First-principles data

Calculations on Ca2TeAt2 [P-3m1] with HSE06 yield a theoretical minimum direct band gap of 3.88 eV, a theoretical band gap in the presence of spin-orbit coupling of 2.46 eV and a theoretical min. direct gap (incl. SOC) of 3.13 eV.
Calculations on p-type carriers in CdCu₂SiTe₂S₂ [Fmm2] with HSE06 + spin-orbit coupling yield a Seebeck coefficient at 300 K and a carrier concentration of 1e+18 cm⁻³ of 504 μV/K, a Seebeck coefficient at 300 K and a carrier concentration of 1e+19 cm⁻³ of 313 μV/K, a Seebeck coefficient at 300 K and a carrier concentration of 1e+20 cm⁻³ of 162 μV/K and a Seebeck coefficient at 300 K and a carrier concentration of 1e+21 cm⁻³ of 67 μV/K.
With r²SCAN, we obtain for Zn₅Au₁₂Cu₂ [C2/m] a plasma energy of 5.58 eV, a v_F,rms of 8.32 ×10⁵ m/s, a ρ_0λ product of 14.2 ×10⁻¹⁶ Ω m², a lowest free-carrier plasma energy of 5.08 eV, a ħω_p (max) of 5.96 eV and a ρ_0λ along the best axis of 13.0 ×10⁻¹⁶ Ω m².
Calculations on Cu(IO₃)₂ (cupric iodate) [P2₁/m] with r²SCAN+rVV10 and HSE06 yield an electronic part of the relative permittivity (ε_el) of 4.21, an ε_ion of 6.58, a refractive index of 2.05, a Δn of 0.237, a below-gap reflectance of 0.119 and an α_el of 15.6 Å³ per formula unit. Experimentally, Cu(IO3)2 (α, P21) has a refractive index of 2 (single crystal, at 589 nm, greatest principal value).
With r²SCAN, we obtain for IrLaGe₃ [I4mm] a bare conduction-electron plasma energy E_p of 3.80 eV, a minimum principal-axis bare plasma energy ħω_p,min of 3.60 eV, a lowest plasmon energy ħω_pl of 15.83 eV, a solar absorptivity of the opaque material of 46 %, a luminous transmittance of a 10 nm thick film of 21 % and a hyperbolic spectral bandwidth Δ(ħω) of 0.00 eV.
Calculations on Zn₄Zr₃Hf [P4/mmm] with r²SCAN yield a mean imaginary dielectric constant ε₂ due to interband transitions at wavelengths of 800 to 2500 nm of 32.
With MS2, we obtain for Heusler Ru2MnGa [Fm-3m] a spin moment of manganese of 2.17 Bohr magnetons.
Calculations on Sn₅Au₃Ca₂ [Cmc2₁] with r²SCAN yield a resistivity–mean free path product along the worst axis of 51.5 ×10⁻¹⁶ Ω m².
Calculations on Mn₂C [Pnnm] with r²SCAN yield a crystal density of 6.39 g cm⁻³.
With PET-OMat-S (machine-learned potential), we obtain for Al₂Fe₃Mn [Cmmm] (remark: without LO-TO splitting) a highest-frequency Γ mode without LO–TO splitting of 388 cm⁻¹.
With r²SCAN, we obtain for Ca₂Ge₃ [Cmcm] a Ge 4s PDOS per atom integrated over occupied states of 1.5, a barycentre of the filled part of the Ge 4s band referenced to the Fermi energy of -8.56 eV, a Ge 4p PDOS per atom integrated over occupied states of 3.3 and a barycentre of the filled part of the Ge 4p band referenced to the Fermi energy of -2.90 eV.
Calculations on SnS(100) grown on ScAlN₂(100) [wurtzite (11-20)] with r²SCAN+rVV10 yield a work of separation W_sep of 1.23 J/m^2, a smallest cross-interface atomic separation of 2.21 Å and an interfacial dipole energy of 1.95 eV.
Calculations on Rh₅Zr₄Mg [P4/mmm] with r²SCAN yield a nearest-neighbour Zr–Rh distance of 2.75 Å and a nearest-neighbour Mg–Rh distance of 2.82 Å.
Calculations on BaScSn [P4/nmm] with r²SCAN yield a volume of 34.5 Å^3/atom.
Calculations on the RhNiYLu (331) surface [F-43m] (non-spin-polarized) with r²SCAN yield an E_surf of 1.40 J/m^2.
With r²SCAN+rVV10, we obtain for Li3IBr2 [Imm2] a formation energy from the elements of -1.60 eV atom⁻¹.
Calculations on PtNiBr₆ [R-3] with vdW-DF-cx (remark: not the ground state) yield a magnetic moment per atom of 0.26 μB/atom.
Calculations on Mg₂Cd₃SeTe₄ [I-4m2] with r²SCAN yield an electron effective mass m* of 0.13 mₑ.
Calculations on IrErGe₂ [Immm] with r²SCAN yield a K_0 of 138 GPa.
With r²SCAN0, we obtain for TiZr₃S₈ [R-3m] (under an applied pressure of 1 GPa) a theoretical band-gap energy of 2.12 eV.
With r²SCAN+rVV10, we obtain for BaTe₂F₁₀ [C2/c] an electron affinity (EA) of a single layer of 1.77 eV, a vertical distance between the top and bottom atoms of a layer of 6.47 Å, an interlayer spacing in the crystal of 7.96 Å and a closest atomic contact between neighboring layers of 2.83 Å.
With PBEsol, we obtain for GaTi₂ [Cmcm] a mean density of states in a window of roughly ±0.2 eV centred on E_F of 1.009 states/eV per atom.
With r²SCAN, we obtain for GaAu₆Ag₃ [P2₁/m] a Fermi-level DOS projected onto Ag 4d orbitals (per eV per Ag atom) of 0.044, a Fermi-level DOS projected onto Au 5d orbitals (per eV per Au atom) of 0.091, a Fermi-level DOS projected onto Ga 4s orbitals (per eV per Ga atom) of 0.16 and a Fermi-level DOS projected onto Ga 4p orbitals (per eV per Ga atom) of 0.40.
With r²SCAN+rVV10, we obtain for GdRhZn4 [P-6m2] a crystal density of 8.73 g cm⁻³, a ΔE vs. competing phases of 31 meV per atom, a cohesive energy (E_coh) of 3.25 eV atom⁻¹ and an electronic DOS g(E_F) of 0.51 per eV per atom.